Calculated properties

According to r²SCAN+rVV10, Sr₂Cd₂P₂Te (R-3m, no. 166) has an E_form of -1.1 eV per atom.